Computed values

Crystal, Space group, Case, Theory, Remark, Result
Ni0.75Ag2.25Pt, "Pm-3m, No. 221", random substitutional alloy, r2SCAN meta-GGA, -, average magnitude of the local Ni spin moment (atomic spheres) 0.98 Bohr magnetons; average magnitude of the local Pt spin moment (atomic spheres) 0.09 Bohr magnetons
CdxPd1−xSe (x = 0.625), "P63mc, No. 186", random substitutional alloy, r2SCAN+rVV10, "The cell didn't keep the structure that is given, since its atoms moved up to 1.2 Å from their sites, the atoms of one kind of site moved 0.47 Å together and it was strained by 12%, so its values are those of a distorted form", average magnitude of the local Pd spin moment (atomic spheres) 0.07 Bohr magnetons
LaCuxGa1−xO3 (x = 0.5), "R-3c, No. 167", random substitutional alloy, r2SCAN meta-GGA, "The cell didn't keep the structure that is given, since the atoms of one kind of site moved 0.19 Å together, so its values are those of a distorted form", average magnitude of the local Cu spin moment (atomic spheres) 0.85 Bohr magnetons; average magnitude of the local O spin moment (atomic spheres) 0.06 Bohr magnetons
RuxIr1−xO2 (x = 0.75), "P42/mnm, No. 136", random substitutional alloy, r2SCAN meta-GGA, -, average magnitude of the local Ir spin moment (atomic spheres) 0.19 Bohr magnetons; average magnitude of the local Ru spin moment (atomic spheres) 0.65 Bohr magnetons